compound & symmetry & functional & conventional cell volume [Å³] & number of atoms in the cell & volume per atom [Å³] \\
\hline
Ba6Nb2O11 & Cm & r2SCAN & 682.9 & 38 & 17.97 \\